Th3P4-type Th3As4; r2SCAN+rVV10; electron DOS effective mass 0.52 m₀; CB effective density of states at room temperature 9.5e+18 per cm³; energy difference between the first and second conduction bands 0.00 eV; hole effective mass 0.74 m₀; density of states effective mass of holes 6.0 m₀; effective valence band density of states (300 K) 3.7e+20 per cm³
rhombohedral K4BiNp3S8 [R-3m]; r2SCAN+rVV10; electron DOS effective mass 0.78 m₀; CB effective density of states at room temperature 1.7e+19 per cm³; energy of the next same-spin conduction band above the lowest conduction band 0.00 eV; energy separation to the opposite-spin conduction band minimum 0.25 eV; hole effective mass 1.7 m₀; density of states effective mass of holes 2.6 m₀
tetragonal RbLaSi(CN2)4 [I-4]; r2SCAN meta-GGA; electron DOS effective mass 18 m₀; CB effective density of states at room temperature 1.9e+21 per cm³; energy difference between the first and second conduction bands 0.00 eV; hole effective mass 5.2 m₀; density of states effective mass of holes 8.7 m₀; effective valence band density of states (300 K) 6.4e+20 per cm³
triclinic Tl2PbUBr8 [P-1]; r2SCAN+U; electron DOS effective mass 10 m₀; CB effective density of states at room temperature 8.1e+20 per cm³; energy of the next same-spin conduction band above the lowest conduction band 0.07 eV; energy separation to the opposite-spin conduction band minimum 0.96 eV; hole effective mass 2.9 m₀; density of states effective mass of holes 3.7 m₀
monoclinic K2B2Se7 [C2/c]; r2SCAN+rVV10; electron DOS effective mass 2.1 m₀; CB effective density of states at room temperature 7.4e+19 per cm³; energy difference between the first and second conduction bands 0.12 eV; hole effective mass 1.7 m₀; density of states effective mass of holes 2.0 m₀; effective valence band density of states (300 K) 7.2e+19 per cm³
PdB2S4O16 [P-1]; r2SCAN+rVV10; electron DOS effective mass 27 m₀; CB effective density of states at room temperature 3.5e+21 per cm³; energy difference between the first and second conduction bands 3.70 eV; hole effective mass 34 m₀; density of states effective mass of holes 16 m₀; effective valence band density of states (300 K) 1.6e+21 per cm³
orthorhombic Rb3PaO4 [Cmmm]; r2SCAN meta-GGA; electron DOS effective mass 0.73 m₀; CB effective density of states at room temperature 1.6e+19 per cm³; energy difference between the first and second conduction bands 0.46 eV; hole effective mass 2.7 m₀; density of states effective mass of holes 3.2 m₀; effective valence band density of states (300 K) 1.5e+20 per cm³
monoclinic K3ScCr2Se6 [C2/m]; r2SCAN meta-GGA; electron DOS effective mass 2.5 m₀; CB effective density of states at room temperature 9.8e+19 per cm³; energy of the next same-spin conduction band above the lowest conduction band 0.10 eV; energy separation to the opposite-spin conduction band minimum 0.51 eV; hole effective mass 1.3 m₀; density of states effective mass of holes 1.4 m₀
monoclinic Li2Ti6O13 [C2/m]; r2SCAN meta-GGA; electron DOS effective mass 18 m₀; CB effective density of states at room temperature 1.9e+21 per cm³; energy difference between the first and second conduction bands 0.04 eV; hole effective mass 11 m₀; density of states effective mass of holes 16 m₀; effective valence band density of states (300 K) 1.6e+21 per cm³
ZnCoCm2O6 [R-3]; r2SCAN+U; electron DOS effective mass 4.0 m₀; CB effective density of states at room temperature 2e+20 per cm³; energy of the next same-spin conduction band above the lowest conduction band 0.20 eV; hole effective mass 8.3 m₀; density of states effective mass of holes 19 m₀; effective valence band density of states (300 K) 2.1e+21 per cm³
monoclinic K2TcBr2Cl4 [C2/m]; r2SCAN+rVV10; electron DOS effective mass 4.0 m₀; CB effective density of states at room temperature 2e+20 per cm³; energy of the next same-spin conduction band above the lowest conduction band 0.03 eV; hole effective mass 2.6 m₀; density of states effective mass of holes 3.8 m₀; effective valence band density of states (300 K) 1.9e+20 per cm³
triclinic C14H30N4O10 [P-1]; r2SCAN+rVV10; electron DOS effective mass 13 m₀; CB effective density of states at room temperature 1.2e+21 per cm³; energy difference between the first and second conduction bands 1.08 eV; density of states effective mass of holes 18 m₀; effective valence band density of states (300 K) 1.9e+21 per cm³; energy separation between the two highest valence bands 0.24 eV
orthorhombic MnFeGaO4 [Imma]; r2SCAN+U; electron DOS effective mass 1.7 m₀; CB effective density of states at room temperature 5.4e+19 per cm³; energy of the next same-spin conduction band above the lowest conduction band 0.14 eV; energy separation to the opposite-spin conduction band minimum 1.15 eV; hole effective mass 1.3 m₀; density of states effective mass of holes 1.3 m₀
Tl3Sr2NpS6 [C2/m]; r2SCAN+rVV10; electron DOS effective mass 9.9 m₀; CB effective density of states at room temperature 7.8e+20 per cm³; energy of the next same-spin conduction band above the lowest conduction band 0.08 eV; hole effective mass 1.0 m₀; density of states effective mass of holes 1.1 m₀; effective valence band density of states (300 K) 2.7e+19 per cm³
SrGa2S4 [Fddd]; r2SCAN meta-GGA; electron DOS effective mass 1.1 m₀; CB effective density of states at room temperature 2.9e+19 per cm³; energy difference between the first and second conduction bands 0.27 eV; hole effective mass 1.2 m₀; density of states effective mass of holes 2.2 m₀; effective valence band density of states (300 K) 8e+19 per cm³
triclinic Cs4ZnGe2O7 [P-1]; r2SCAN meta-GGA; electron DOS effective mass 0.44 m₀; CB effective density of states at room temperature 7.4e+18 per cm³; energy difference between the first and second conduction bands 1.72 eV; hole effective mass 9.8 m₀; density of states effective mass of holes 13 m₀; effective valence band density of states (300 K) 1.2e+21 per cm³
K2YGaBr6 [R3]; r2SCAN+rVV10; electron DOS effective mass 2.5 m₀; CB effective density of states at room temperature 9.9e+19 per cm³; energy difference between the first and second conduction bands 0.19 eV; hole effective mass 1.4 m₀; density of states effective mass of holes 1.5 m₀; effective valence band density of states (300 K) 4.5e+19 per cm³
cubic Co3MnS4 [P-43m]; r2SCAN meta-GGA; electron DOS effective mass 1.2 m₀; CB effective density of states at room temperature 3.2e+19 per cm³; energy of the next same-spin conduction band above the lowest conduction band 0.00 eV; energy separation to the opposite-spin conduction band minimum 1.78 eV; hole effective mass 6.9 m₀; density of states effective mass of holes 8.5 m₀
cubic Rb2TcCl6 [Fm-3m]; r2SCAN+rVV10; electron DOS effective mass 3.3 m₀; CB effective density of states at room temperature 1.5e+20 per cm³; energy of the next same-spin conduction band above the lowest conduction band 0.11 eV; hole effective mass 2.5 m₀; density of states effective mass of holes 3.6 m₀; effective valence band density of states (300 K) 1.7e+20 per cm³
GaAlTeS [P3m1]; r2SCAN+rVV10; electron DOS effective mass 2.0 m₀; CB effective density of states at room temperature 6.9e+19 per cm³; energy difference between the first and second conduction bands 0.54 eV; hole effective mass 0.49 m₀; density of states effective mass of holes 2.0 m₀; effective valence band density of states (300 K) 7.2e+19 per cm³
cubic Na2WO4; r2SCAN meta-GGA; electron DOS effective mass 19 m₀; CB effective density of states at room temperature 2.1e+21 per cm³; energy difference between the first and second conduction bands 0.00 eV; hole effective mass 6.8 m₀; density of states effective mass of holes 13 m₀; effective valence band density of states (300 K) 1.1e+21 per cm³
Ba2TmPaS6 [P21/c]; r2SCAN+rVV10; electron DOS effective mass 22 m₀; CB effective density of states at room temperature 2.5e+21 per cm³; energy difference between the first and second conduction bands 0.00 eV; hole effective mass 3.5 m₀; density of states effective mass of holes 8.5 m₀; effective valence band density of states (300 K) 6.2e+20 per cm³
Li2CdHfF8 [I-4]; r2SCAN meta-GGA; electron DOS effective mass 0.74 m₀; CB effective density of states at room temperature 1.6e+19 per cm³; energy difference between the first and second conduction bands 1.01 eV; hole effective mass 17 m₀; density of states effective mass of holes 37 m₀; effective valence band density of states (300 K) 5.7e+21 per cm³
orthorhombic InSiP3 [Pnma]; r2SCAN meta-GGA; electron DOS effective mass 0.72 m₀; CB effective density of states at room temperature 1.5e+19 per cm³; energy difference between the first and second conduction bands 0.00 eV; hole effective mass 0.59 m₀; density of states effective mass of holes 0.77 m₀; effective valence band density of states (300 K) 1.7e+19 per cm³